DFT-PBEsol run on Cd2Hg3Te5 (space group #160), -3% (0001) biaxial strain, out-of-plane dimension fixed finished: lowest optical phonon at the zone centre (negative if imaginary) = 14.63 cm⁻¹
DFT-HSE06 run on MgZnAl (space group P-62m) finished: lowest optical phonon at the zone centre (negative if imaginary) = 109.8 cm⁻¹
DFT-HSE06 run on Hf4P (space group #221) finished: lowest optical phonon at the zone centre (negative if imaginary) = -70.35 cm⁻¹
DFT-r2SCAN run on W2IrNi (space group #25), uniaxial [100] strain of -1.5% finished: lowest optical phonon at the zone centre (negative if imaginary) = 90.12 cm⁻¹
PET-OMat-S (machine-learned potential) run on InGeGaTe3 (space group I4mm), +1% biaxial strain in the (100) plane finished: lowest optical phonon at the zone centre (negative if imaginary) = -65.69 cm⁻¹
DFT-r2SCAN run on MgZn3Te4 (space group #215) finished: lowest optical phonon at the zone centre (negative if imaginary) = 55.76 cm⁻¹, mean electronic relative permittivity = 7.030, long-wavelength refractive index (mean over directions) = 2.651, birefringence (extraordinary less ordinary index) = 0.000
DFT-PBEsol run on InGa3P3As (space group #160) finished: lowest optical phonon at the zone centre (negative if imaginary) = 42.23 cm⁻¹, mean lattice thermal conductivity at 300 K = 17.56 W/(m K), lattice thermal conductivity across the c axis at 300 K = 21.16 W/(m K), mean lattice thermal conductivity at 300 K with a single isotope of each element = 18.09 W/(m K)
DFT-HSE06 run on PdNi2Al (space group P4/mmm), -1% uniaxial strain along [001] finished: lowest optical phonon at the zone centre (negative if imaginary) = 155.8 cm⁻¹
DFT-PBEsol run on In4AlSb5 (space group #82) finished: lowest optical phonon at the zone centre (negative if imaginary) = 48.34 cm⁻¹, mean lattice thermal conductivity at 300 K = 8.699 W/(m K), lattice thermal conductivity across the c axis at 300 K = 8.827 W/(m K), lattice thermal conductivity along the c axis at 300 K = 8.442 W/(m K), mean lattice thermal conductivity at 300 K with a single isotope of each element = 8.736 W/(m K)
DFT-PBEsol run on Zn2SnSiAs4 (space group #121), +1.6% (001) biaxial strain, out-of-plane dimension fixed finished: lowest optical phonon at the zone centre (negative if imaginary) = 66.77 cm⁻¹
DFT-r2SCAN run on MgPbF6 (space group Fm-3m) finished: lowest optical phonon at the zone centre (negative if imaginary) = -58.07 cm⁻¹, mean electronic relative permittivity = 2.048, long-wavelength refractive index (mean over directions) = 1.431, birefringence (extraordinary less ordinary index) = 0.000
DFT-r2SCAN run on GaAl3N4 (space group #166), uniaxial [1-100] strain of -0.75% finished: lowest optical phonon at the zone centre (negative if imaginary) = 152.9 cm⁻¹, mean lattice thermal conductivity at 300 K = 22.19 W/(m K), lattice thermal conductivity across the c axis at 300 K = 26.47 W/(m K), lattice thermal conductivity along the c axis at 300 K = 13.62 W/(m K), mean lattice thermal conductivity at 300 K with a single isotope of each element = 22.35 W/(m K)
PET-OMat-S (machine-learned potential) run on MgRh5 (space group #155), +2.4% (0001) biaxial strain, out-of-plane dimension fixed finished: lowest optical phonon at the zone centre (negative if imaginary) = 67.89 cm⁻¹
DFT-PBEsol run on CdMgSSe (space group #160), (0001) plane strained biaxially by -1.5% finished: lowest optical phonon at the zone centre (negative if imaginary) = 29.34 cm⁻¹
DFT-r2SCAN run on InB3P3As (space group #156) finished: lowest optical phonon at the zone centre (negative if imaginary) = 36.99 cm⁻¹
DFT-PBEsol run on InAl5P6 (space group #156) finished: lowest optical phonon at the zone centre (negative if imaginary) = 46.40 cm⁻¹, mean electronic relative permittivity = 8.707, mean lattice thermal conductivity at 300 K = 32.10 W/(m K), lattice thermal conductivity across the c axis at 300 K = 41.51 W/(m K), mean lattice thermal conductivity at 300 K with a single isotope of each element = 32.13 W/(m K), long-wavelength refractive index (mean over directions) = 2.951